First-principles data

amorphous Al2O3-B2O3-SiO2-GeO2 (molar ratio 25.9:18:31.7:24.5) | DFT (r2SCAN) (remark: a learned potential made the glass) | ε(0): 5.337
hexagonal lanthanum sesquioxide (P-3m1, trigonal), complex formed by a nitrogen dopant on an oxygen site and an yttrium dopant on a lanthanum site | hybrid DFT (HSE06) | magnetic moment (q = 0): 1 μ_B | magnetic moment (q = -1): 0 μ_B